DFT results

r²SCAN run on Nd2Tb4O8(O2) (space group #12) (remark: 4f levels left out) finished: calculated smallest valence-to-conduction band separation at the same k-point = 4.57 eV
r²SCAN+rVV10 with HSE06 band edges run on film of hexagonal CaTa4O11 (10-12) on tetragonal Ba2CaWO6 (112) finished: VBO (CaTa4O11 − Ba2CaWO6) = 0.47 eV, CBO (CaTa4O11 − Ba2CaWO6) = 1.18 eV